First-principles data

SnMgO [P3m1, No. 156]; r2SCAN+rVV10; total magnetic moment per atom: 0.00 μB/atom
Co4Fe [I4/m, No. 87]; DFT (r2SCAN); total magnetic moment per atom: 2.10 μB/atom [experiment: Fe0.2Co0.8 (alloy): saturation moment per atom 1.95 μB]
CuScSeS [C2/m]; DFT (r2SCAN); total magnetic moment per atom: 0.00 μB/atom
GdEuH4 [P4/mmm, No. 123]; DFT (r2SCAN); total magnetic moment per atom: 2.44 μB/atom
orthorhombic strontium plumbate [Pnma, No. 62]; DFT (r2SCAN); total magnetic moment per atom: 0.00 μB/atom
beta-magnesium orthosilicate; hybrid DFT (HSE06); total magnetic moment per atom: 0.00 μB/atom
CdI2-type titanium dichloride; optB86b-vdW (remark: in its own antiferromagnetic order); total magnetic moment per atom: 0.00 μB/atom
Cu5PtNi2 [I4/mmm, No. 139]; DFT (r2SCAN); total magnetic moment per atom: 0.06 μB/atom